Crystal & Space group & Method & Remark & Result \\
\hline
SnHfSiO6 & P2 & PBEsol & - & unit cell volume (9 atoms) 179.9 Å³; volume per atom 19.99 Å³ \\
B2 MnPd & - & revPBE & not the ground state & unit cell volume 31.12 Å³; number of formula units Z 1 \\
cadmium(II) selenide (CdSe) & P3_121 & rSCAN & - & unit cell volume (Z = 3) 152.3 Å³; volume per atom 25.38 Å³ \\
CaMg2Cu2 & P-1 & BEEF-vdW & - & unit cell volume (Z = 1) 110.5 Å³ \\
Fr2NpF6 & P-3m1 & r²SCAN+U & - & unit cell volume (Z = 1) 198.1 Å³ \\
HfTaV4 & R-3m & PBE & - & unit cell volume (hexagonal axes) 566.3 Å³; number of formula units Z 6 \\
Y4AsTe3 & Cmmm & PBEsol & - & unit cell volume 434.2 Å³; number of atoms in the cell 16 \\
Nb4As3P & C2 & LDA & - & unit cell volume 262.6 Å³; number of formula units Z 2; volume per atom 16.41 Å³ \\